With diffusion Monte Carlo on cohesion (with LDA's fixed nodes), we obtain for Ba2Ca2OSb2 (I4/mmm) a diffusion Monte Carlo cohesive energy of 4.00 eV per atom.

With diffusion Monte Carlo on cohesion (with LDA's fixed nodes), we obtain for BeSiAsP (I212121) a diffusion Monte Carlo cohesive energy of 3.93 eV per atom.

With diffusion Monte Carlo on cohesion (with LDA's fixed nodes), we obtain for S3Sc2 (Fddd) a diffusion Monte Carlo cohesive energy of 5.46 eV per atom. As measured, it has a cohesive energy of 5.71 eV per atom (heats of formation).

With diffusion Monte Carlo on cohesion (with LDA's fixed nodes), we obtain for SiTe2 (Ibam) a diffusion Monte Carlo cohesive energy of 3.28 eV per atom.

With diffusion Monte Carlo on cohesion (with LDA's fixed nodes), we obtain for rock-salt BaO (Fm-3m) a diffusion Monte Carlo cohesive energy of 5.04 eV per atom. Measurements on it find a cohesive energy of 5.09 eV per atom.

With diffusion Monte Carlo on cohesion (with LDA's fixed nodes), we obtain for β-Ca3N2 a diffusion Monte Carlo cohesive energy of 3.88 eV per atom.

With diffusion Monte Carlo on cohesion (with LDA's fixed nodes), we obtain for BaC2 (P42/mnm) a diffusion Monte Carlo cohesive energy of 5.78 eV per atom.

With diffusion Monte Carlo on cohesion (with LDA's fixed nodes), we obtain for BeSiP2 (I-42d) a diffusion Monte Carlo cohesive energy of 4.16 eV per atom.